Formula; Symmetry; System; Method; Remark; Result
NaGaTe2; I4/mcm, tetragonal; -; r2SCAN+rVV10; -; "electron eff. mass (ab plane) 0.24 m_0; electron effective mass along [001] 0.21 m_0"
Ac2Ti2O7; Cmc2_1, orthorhombic; -; DFT-r2SCAN; -; "Bader volume averaged over Ac sites 20.4 Å^3; Bader volume averaged over Ti sites 7.0 Å^3; Bader volume averaged over O sites 13.1 Å^3"
LaMg2Ga4; Immm; -; DFT-r2SCAN; -; mean ε2 over 800–2500 nm (interband only, no Drude term) 25
CsAmSe2; R-3m, rhombohedral; -; r2SCAN+rVV10; -; "d_NN(Am–Se) 2.94 Å; d_NN(Cs–Se) 3.60 Å"
FrICl6; R-3m, rhombohedral; -; r2SCAN shifted to the HSE06 gap + SOC; -; "theoretical absorption edge offset above E_g 0.01 eV; energy at which direct absorption first reaches 10 per micrometre 2.64 eV; direct absorption coefficient at 589 nm 0.00 per μm; maximum theoretical PV efficiency for a 0.5-micrometer-thick absorber (direct absorption only) 12.8 %"
Rh2HfSi; Cmcm, orthorhombic; -; DFT-r2SCAN; -; "unscreened free-carrier plasma energy ħω_p 3.80 eV; lowest bare plasma energy over all polarisations 3.05 eV; lowest-energy plasmon 20.35 eV; solar absorptivity of the opaque material 47 %; visible light transmittance of a 10 nm film 23 %; width of the hyperbolic region 0.00 eV"
CaCu4Al8; I4/mmm, tetragonal; -; DFT-r2SCAN; -; "a-axis plasma energy 4.6 eV; c-axis plasma frequency 4.6 eV"
Ta11Ru; Immm, orthorhombic; (0 1 1) face, terminated by half a plane of Ru, with Ta beneath; DFT-r2SCAN; -; outward displacement of the outermost Ru atoms relative to the slab centre -0.34 Å
Hf4Ni4Ga2SbAs; Pm; -; DFT-r2SCAN; -; volume per atom 16 Å³ per atom
NbVW2S8; Pmm2; -; r2SCAN+rVV10; metallic, and in good metals electrons carry most of the heat; "ratio of bulk modulus to shear modulus 1.62; speed of sound (longitudinal) 4.21 km/s; transverse sound velocity 2.45 km/s; mean acoustic wave velocity 2.72 km/s; θ_Debye 307 K; κ_L,min 0.73 W m-1 K-1"
Nb10Ga3Sn3; Fmm2, orthorhombic; -; DFT-r2SCAN; -; "NN Nb–Nb separation 2.53 Å; NN Ga–Ga separation 2.56 Å; d_NN(Nb–Ga) 2.73 Å; d_NN(Nb–Sn) 2.80 Å"
Li4MnTi3S8; R-3m, rhombohedral; -; DFT-r2SCAN; -; magnetization M 0.0 μB/atom
CdInPS; R3m, rhombohedral; missing phosphorus atom (V_P), at the allowed chemical potentials that minimize its formation energy; r2SCAN+rVV10 with HSE06 band edges; further charges may be stable; ΔH_f (E_F = E_VBM + E_g/2) 1.94 eV
amorphous Hf0.42Te0.58O2; -; -; r2SCAN+rVV10; a learned potential made the glass; "specific heat capacity in the harmonic approximation at 500 K 0.371 kJ/(kg K); specific heat capacity in the harmonic approximation at 600 K 0.383 kJ/(kg K)"
Pd2BiTe; Pbcm, orthorhombic; -; DFT-r2SCAN; -; "absorptive part of the interband relative permittivity at 3 eV 8.2; absorptive part of the interband relative permittivity at 5 eV 6.0"
Ag5Zn2; C2/c, monoclinic; -; DFT-r2SCAN; -; "mean Bader effective charge Q_B of Ag -0.12 e; mean Bader effective charge Q_B of Zn 0.29 e"
Zr2WN2; P4/nmm, tetragonal; spin-orbit: if heavy; the bands' velocities (r2SCAN, with PBEsol's spin-orbit correction); -; ħω_p (r2SCAN, incl. any SOC correction) 5.32 eV
TiAgAl; Imma, orthorhombic; -; r2SCAN + SOC; -; "orbital magnetic moment of silver with spins along the a axis 0.005 μB; Ag orbital magnetic moment (spin quantization axis along b) 0.003 μB"
AgCuHgZnBr6; C2, monoclinic; -; r2SCAN+rVV10; -; theoretical VBM–CBM gap 1.0 eV
Tl2ZnSnF6; R-3, rhombohedral; -; DFT-r2SCAN; -; "V_zz at the Sn nucleus 2.25 ×10²¹ V/m²; EFG asymmetry parameter η at the Sn site 0.00; V_zz at the F nucleus 6.29 ×10²¹ V/m²; EFG asymmetry parameter η at the F site 0.05"
ZnMnFe4O8; F-43m, cubic; -; r2SCAN+U; -; "11 component of the elastic stiffness tensor in Voigt notation 242 GPa; 12 component of the elastic stiffness tensor in Voigt notation 146 GPa; 44 component of the elastic stiffness tensor in Voigt notation 88.8 GPa"
Ag2CuAl3; Cmmm, orthorhombic; -; DFT-r2SCAN; -; "ρ 6.492 g/cc; mean nearest-neighbour (NN) spacing 2.724 Å; a 4.009 Å; b lattice parameter 11.98 Å; lattice parameter c 3.837 Å; average Ag-site bond length (14 nearest neighbors) 2.954 Å"
K3VO(CO3)(O2)2; Cm; holes; HSE06 + SOC; The holes are so heavy that they may hop rather than move in bands, which the calculation assumes; "Seebeck coefficient (1e+18 cm⁻³ doping, 300 K) 789 μV K⁻¹; Seebeck coefficient (1e+19 cm⁻³ doping, 300 K) 590 μV K⁻¹; Seebeck coefficient (1e+20 cm⁻³ doping, 300 K) 391 μV K⁻¹; Seebeck coefficient (1e+21 cm⁻³ doping, 300 K) 187 μV K⁻¹"
AlB3N4; P-4m2, tetragonal; +1.5% strain applied along the [110] axis; DFT-r2SCAN; -; "minimum optical phonon frequency ω_min at the Γ point (imaginary modes negative) 293.1 cm⁻¹; mean κ_lat (T = 300 K) 215.4 W m-1 K-1; κ_L (⊥ c, 300 K) 252.4 W m-1 K-1; c-axis lattice thermal conductivity at 300 K 141.4 W m-1 K-1; isotopically pure lattice thermal conductivity κ_pure at 300 K, averaged over x, y and z 241.7 W m-1 K-1"
CaAlSi; I41md; -; DFT-r2SCAN; -; "3p-projected electron count per Al site in the occupied bands 2.5; barycentre of the filled part of the Al 3p band referenced to the Fermi energy -3.22 eV; 3p-projected electron count per Si site in the occupied bands 3.5; barycentre of the filled part of the Si 3p band referenced to the Fermi energy -2.81 eV"
Sr2Ni4BiSb3; P-4m2, tetragonal; -; DFT-r2SCAN; -; "Sr-4d N(E_F) per eV per Sr atom 0.36; Ni-3d N(E_F) per eV per Ni atom 0.67; Bi-6s N(E_F) per eV per Bi atom 0.058; Bi-6p N(E_F) per eV per Bi atom 0.30; Sb-5s N(E_F) per eV per Sb atom 0.037; Sb-5p N(E_F) per eV per Sb atom 0.43"
LaLu3O6; Pmn2_1, orthorhombic; +1% (100) biaxial strain; DFT-r2SCAN; -; "ΔE vs. the undeformed cell 2.303 meV atom⁻¹; ⟨σ_∥⟩ (tension positive) 2.817 GPa"
1T-HfS2; P-3m1; sheet, 1 layer; rev-vdW-DF2; -; cleavage energy 0.3 J/m2
Mn3Pd12Pt; P4/mmm; -; DFT-r2SCAN; -; "G-modulus 60.7 GPa; elastic modulus 163 GPa; Poisson's coefficient ν 0.34; ρ 11.4 g/cc; incompressibility K 173 GPa; elastic anisotropy (universal index) 1.1"
LiN3; R-3m; -; G0W0+BSE; -; "exciton binding energy (lowest direct state) 3.373 eV; n(589 nm) with excitonic effects 1.672"
Dy4RhCd; F-43m; -; DFT-r2SCAN; -; "bare plasma frequency ω_pl 1.67 eV; Fermi-surface rms average of v_F 1.94 ×10⁵ m/s; ρλ 37.1 ×10⁻¹⁶ Ω m²"
Sr4BiPO; I4mm, tetragonal; -; r2SCAN+rVV10 and r2SCAN; -; "maximum longitudinal piezoelectric stress coefficient 0.49 C m⁻²; maximum longitudinal piezoelectric strain coefficient 7.4 pC/N; maximum shear piezoelectric coefficient d 8.0 pC/N; abs(d_h) 3.2 pC/N; largest longitudinal piezoelectric voltage constant 59.4 mV m/N; highest electromechanical coupling constant K² (thickness mode) 2.5 %"